DFT results

We ran DFT-r2SCAN on platinum trifluoride in R-3 and found that its field gradient Vzz (F) is 22.1 ×10²¹ V/m² and its field gradient's asymmetry (F) is 0.39. We ran PBEsol with spin–orbit coupling on MgCu2-type HfMo2 and found that its resistivity at 300 K is 12.0 μΩ cm. When SrFePuN3 in P21/m is calculated with DFT-r2SCAN, the electron density of states mass is 9.5 m_e, the effective density of conduction states at 300 K is 7.4e+20 per cm³, the distance to the next conduction band of its spin is 0.00 eV, the hole mass is 10 m_e, the hole density of states mass is 7.4 m_e and the effective density of valence states at 300 K is 5e+20 per cm³. When La2MnZnAs2S2 in P-4m2 (+0.5% biaxial strain in the (100) plane) is calculated with MACE-MPA-0 (machine-learned potential), the energy relative to the unstrained cell is 0.275 meV/atom and the mean in-plane stress, positive in tension is 0.383 GPa.